First-principles data

Pd8Te (space group I4/mmm) was studied in r2SCAN, where its mean interband ε2 from 800 to 2500 nm equals 65.
Within HSE06, NbRuC (space group P3m1) is found to have a density of states within about 0.2 eV of the Fermi level of 0.580 states/eV per atom and a mean Fermi velocity of 4.814 10⁵ m/s.
Within PBEsol, a neutral missing Sn atom (site 1 of 5) in PdAu3Cu3Sn5 (space group Cm) (36-atom supercell, elemental reference states) (remark: doubtful: a label or description may not fit the structure that was computed) is found to have a defect formation energy of 1.6 eV.
Within r2SCAN, Zr6ON (space group R32) is found to have a resistivity rise at 300 K of 0.38 % per K, a resistivity at 77 K of 21 μΩ cm, a resistivity of 8nm wire along best of three axes at 300 K of 180 μΩ cm, a current weighted mean free path at 300 K of 2.1 nm, a Drude lifetime at 300 K of 8.3 fs and an electronic thermal conductivity by Wiedemann Franz at 300 K of 4.8 W/(m K).
AcCu3 (space group R-3m) was studied in r2SCAN+rVV10, where its energy of formation equals -0.1 eV per atom.
OsIr2 (space group Cmcm) was studied in r2SCAN, where its net moment equals 0.0 μB per atom.
The (20-1) surface of Zr8C4N3 (space group C2/m) was studied in r2SCAN, where its surface energy equals 1.7 J/m².
Ca3(BH4)3(BO3) (space group Cmc21) was studied in r2SCAN, where its gap slope with pressure equals 37.9 meV/GPa, its calculated gap slope with log volume equals -1.89 eV, its calculated least direct gap slope with log volume equals -1.89 eV and its hydrostatic bulk modulus equals 49.8 GPa.
Within PBEsol, GaAlBAs3 (space group P3m1) is found to have a lowest optical phonon at the zone centre (negative if imaginary) of 57.90 cm⁻¹, a mean lattice thermal conductivity at 300 K of 25.44 W/(m K), a lattice thermal conductivity across the c axis at 300 K of 27.97 W/(m K) and a mean lattice thermal conductivity at 300 K with a single isotope of each element of 25.85 W/(m K).
Within r2SCAN, YScTa2Ge2 (space group P4mm) is found to have a log moment slope with log volume of 0.39 and a hydrostatic bulk modulus of 117 GPa.
Within r2SCAN with HSE06 band edges, an interstitial Cr atom in α-Si3N4 (space group P31c) (remark: further charges may be stable) is found to have a unpaired electrons (charge +3) of 3, a unpaired electrons (charge +2) of 4, a unpaired electrons (charge +1) of 5 and a unpaired electrons (charge -3) of 3.
Within r2SCAN, Y3AuZn2 (space group P-3m1) is found to have a volume of 23 Å³ per atom.
Within PBEsol, Ag2Au (space group I4/mmm) (+1% isotropic strain within the (001) plane) (remark: without LO-TO splitting) is found to have a top optical phonon of 162 cm⁻¹.
Within r2SCAN+rVV10, Sr4MnP4 (space group P42/nmc) is found to have a shear modulus of 27.1 GPa, a Young's modulus of 69.1 GPa, a Poisson ratio of 0.28, a density of 3.64 g/cm³, a hydrostatic bulk modulus of 51.2 GPa and a universal anisotropy index of 0.29.
A neutral Te vacancy in rhombohedral Bi2Te3 (space group R-3m) was studied in r2SCAN+D4, where its change of the net moment by a vacancy equals 0.00 μB.
Mn3SiO4F2 (space group Pnma) was studied in r2SCAN+U, where its mean phonon frequency (Mn) equals 193 cm-1, its mean phonon frequency (Si) equals 580 cm-1, its mean phonon frequency (O) equals 470 cm-1 and its mean phonon frequency (F) equals 256 cm-1.
Within r2SCAN, BaP3 (space group C2/m) (at 300 kelvin) is found to have a lattice thermal conductivity of 3.1 W/(m K), an isotopically pure lattice thermal conductivity of 3.1 W/(m K), a lattice thermal conductivity in 100 nm grains of 2.0 W/(m K), a lattice thermal diffusivity of 2.1 mm²/s, an isochoric heat capacity of 1.50 MJ/(m³ K) and a heat capacity weighted anharmonic linewidth percent of frequency of 1.5.
Within r2SCAN, the SiO2/Si0.75Ge0.25(001) heterojunction with an interfacial H interstitial (sheet concentration of 0.83×10¹⁴ atoms/cm²) (remark: another sort of site lies lower; an idealized interface; this method failed its lab check) is found to have a segregation energy (from the interior of Si0.75Ge0.25) of -0.40 eV and a potential step from the dopant (rise of SiO2's bands against Si0.75Ge0.25's) of 0.00 eV.
alpha-ZrSi (space group Pnma) was studied in r2SCAN, where its electrons per atom (filled shells, Zr 4d) equals 3.3, its band centre from the Fermi level (filled shells, Zr 4d) equals -2.36 eV, its electrons per atom (filled shells, Si 3p) equals 2.9 and its band centre from the Fermi level (filled shells, Si 3p) equals -3.74 eV.
Within r2SCAN, Ta5Tc4Os (space group P4/mmm) is found to have an energy of formation of -0.5 eV per atom.
Within r2SCAN, La5Ga4Al (space group P4/mmm) is found to have a plasma frequency of 3.52 eV, a rms Fermi velocity of 5.79 ×10⁵ m/s, a resistivity times mean free path of 27.2 ×10⁻¹⁶ Ω m², a lowest plasma frequency of 3.28 eV, a highest plasma frequency of 3.64 eV and a resistivity times mean free path along best axis of 26.0 ×10⁻¹⁶ Ω m².
Within HSE06, a C-on-Sb substitution in CdAlSbS (space group R3m) is found to have a transition level above valence band (0/-1) of 0.05 eV and a transition level below conduction band (0/-1) of 0.99 eV.
Within r2SCAN, a (100)-oriented Ca3Al2Sb4 surface (space group Pnnm) (remark: may be polar) is found to have a surface energy of 0.6 J/m².
Ba3Pd4Ga4 (space group I-43m) was studied in r2SCAN, where its energy of formation equals -0.7 eV per atom.